Simulation summary

Task: estimate the WC result for Ba3MgTe4 [Pm-3m, cubic].
Answer: volume of the conventional unit cell 312.4 Å³ and number of atoms in the cell 8

Q: What does r2SCAN+rVV10 give for Tl4CdI6 [P4/mnc, tetragonal]?
A: The volume of the conventional unit cell (22 atoms) is 804.1 Å³.

Task: estimate the r2SCAN+rVV10 result for BaSn2Bi [P4/mmm, tetragonal].
Answer: volume of the conventional unit cell 125.0 Å³ and number of formula units Z 1

Q: What does PBEsol give for NiAs-type aluminum phosphide?
A: The volume of the conventional unit cell is 63.54 Å³ and the number of formula units Z is 2.